Within r2SCAN meta-GGA, Ca$_3$Rh$_8$In [R3m] is found to have a unit cell volume (hexagonal axes) of 620.3 Å³, a number of formula units Z of 3 and a volume per atom of 17.23 Å³.
GaN was studied in DFT (PBE), where its unit cell volume (Z = 2) equals 47.04 Å³.
Ta$_5$W$_{17}$GaTe [I4mm] was studied in r2SCAN meta-GGA, where its unit cell volume equals 812.2 Å³ and its number of formula units Z equals 2.
Within r2SCAN meta-GGA, Ta$_2$ReGe [P4/nmm] is found to have a unit cell volume of 130.5 Å³ and a number of formula units Z of 2.
NiAl5 [I4/mcm] was studied in r2SCAN meta-GGA, where its unit cell volume (Z = 4) equals 371.3 Å³ and its volume per atom equals 15.47 Å³.
Within r2SCAN meta-GGA, WTiSi4 [P4/nmm] is found to have a unit cell volume (Z = 2) of 164.5 Å³.
CdZn$_2$HgSe$_4$ [I$\bar{4}$] was studied in r2SCAN meta-GGA, where its unit cell volume equals 411.9 Å³, its number of atoms in the cell equals 16 and its volume per atom equals 25.75 Å³.
Within r2SCAN meta-GGA, Sc$_2$Mg$_2$Rh [I4/mmm] is found to have a unit cell volume (Z = 2) of 205.6 Å³ and a volume per atom of 20.56 Å³.